DFT results

Task: estimate the DFT (PBEsol) result for triclinic copper tungstate (remark: not the ground state).
Answer: lowest optical-branch frequency at the BZ center (negative for an imaginary mode) 88.14 1/cm

Task: estimate the r2SCAN+U+rVV10 result for Cs2VI2Cl4 (space group Immm).
Answer: atomic volume 32.8 Å^3/atom

Task: estimate the r2SCAN meta-GGA result for ScPaV2O8 (space group I-4, no. 82).
Answer: energy separation between the spin-up and spin-down valence band maxima 2.43 eV and spin splitting between the conduction band edges 0.59 eV

Q: What does r2SCAN+U+rVV10 give for Fr2NaMoCl6 (space group Fm-3m, no. 225)?
A: The energy above the convex hull is 0.0 meV atom⁻¹, the ρ is 4.53 g/cm3 and the formation enthalpy with spin-orbit coupling is -1.926 eV/atom.

Q: What does r2SCAN with HSE06 band edges give for the F_O defect in Mo2O4(P2O7) (space group Pnma, no. 62) (4c site (0.05, 0.25, 0.08))?
A: The number of unpaired electrons in the +1 charge state is 0.00 and the number of unpaired electrons in the 0 charge state is 1.

Q: What does r2SCAN meta-GGA give for Hf4RhIr3 (space group I4/mmm, no. 139)?
A: The bandwidth of hyperbolic dispersion is 0.00 eV and the average interband dielectric loss factor ε″ over the 800–2500 nm band is 39.

Task: estimate the r2SCAN+rVV10 result for a-Al0.57Si0.43O0.703N0.675 (remark: a learned potential made the glass).
Answer: harmonic specific heat at 100 K 0.197 J/(g K), harmonic specific heat at 150 K 0.362 J/(g K), harmonic specific heat at 200 K 0.511 J/(g K), harmonic specific heat at 250 K 0.638 J/(g K), harmonic specific heat at room temperature 0.741 J/(g K) and harmonic specific heat at 400 K 0.892 J/(g K)

Q: What does r2SCAN meta-GGA give for U2RhSi3 (space group P6/mmm)?
A: The uranium 6d density of states at the Fermi energy per eV per uranium atom is 0.41, the uranium 5f density of states at the Fermi energy per eV per uranium atom is 1.80, the rhodium 4d density of states at the Fermi energy per eV per rhodium atom is 0.43 and the silicon 3p density of states at the Fermi energy per eV per silicon atom is 0.14.

Task: estimate the HISS result for the Si_Sn defect in stannite-type Cu2HgSnSe4 (sublattice concentration 1/5).
Answer: theoretical largest energy gap near the Fermi level 0.779 eV and theoretical gap between the highest occupied and lowest unoccupied levels 0.779 eV
In experiments on undoped Cu2HgSnSe4 (tetragonal, I-42m), the band gap is 0.17 eV.

Q: What does r2SCAN+rVV10 give for TlGeSbSe3 (space group P21/m)?
A: The theoretical minimum vertical gap between the valence and conduction bands is 0.86 eV and the theoretical band gap in the presence of spin-orbit coupling is 0.51 eV.

Task: estimate the r2SCAN meta-GGA result for Fr3PtO4 (space group I4/mmm, no. 139).
Answer: number of 5d electrons per platinum atom in filled states 7.4, occupied Pt 5d band centre relative to the VBM -4.36 eV, number of 2p electrons per oxygen atom in filled states 5.0 and occupied O 2p band centre relative to the VBM -2.31 eV